DFT results

crystal; space group; system; functional; result
Sc4Ir3; R-3m; +1% uniaxial strain along [11-20], other dimensions held; r²SCAN; "average nearest-neighbour interatomic distance 2.750 Å; minimum first-shell distance around Ir 2.740 Å; maximum distance from Ir to its first-shell neighbors 2.806 Å"
Mg2TiTa2N6; C2/m; -; HSE06 with spin–orbit coupling; "intrinsic σ/τ along the most conductive axis at 900 K 0.00038 ×10¹⁸ per Ω m s; second-largest principal value of intrinsic σ/τ at 900 K 0.00032 ×10¹⁸ per Ω m s; undoped electrical conductivity over relaxation time along the third principal axis at 900 K 0.00015 ×10¹⁸ per Ω m s"
AlGaAs2(001) [zincblende (100)] on top of ZnCr2O4(100); -; -; r2SCAN+rVV10 with HSE06 band edges; "valence band step from ZnCr2O4 to AlGaAs2 1.46 eV; conduction band step from ZnCr2O4 to AlGaAs2 -1.05 eV"
MgTiIrGa; F-43m; at 600 K; r²SCAN; "Λ_median of heat-carrying phonons 4.0 nm; median group velocity vg of the heat carriers 2.2 km/s; median lifetime of heat-carrying phonons 1.8 ps"